Simulation summary

formula	symmetry	functional	result
Rb2TlInBr4	P2/m, No. 10	rMS-RPBEl	volume of the conventional unit cell (8 atoms) 351.3 Å³; volume per atom 43.91 Å³
Hf2TaNbCr2N6	C2	MACE-MPA-0 (machine-learned potential)	volume of the conventional unit cell 253.2 Å³; number of formula units Z 2
ScZnGaSi	Pmmm	r2SCAN	volume of the conventional unit cell 64.03 Å³; number of atoms in the cell 4
AlNbO4	P-1, No. 2	r2SCAN+D3(BJ)-ATM	volume of the conventional unit cell 286.2 Å³; number of formula units Z 4
YAgSe2	C2/m	LDA	volume of the conventional unit cell (Z = 4) 383.6 Å³
Co3Al	Fm-3m, No. 225	r2SCAN	volume of the conventional unit cell 180.5 Å³; number of atoms in the cell 16; volume per atom 11.28 Å³
NaLi3Ti4Ir4Sn4	P-43m	MACE-MPA-0 (machine-learned potential)	volume of the conventional unit cell (16 atoms) 255.2 Å³; volume per atom 15.95 Å³
Ni7Be6P2	R-3m	r2SCAN	volume of the conventional unit cell (hexagonal axes, Z = 3) 427.1 Å³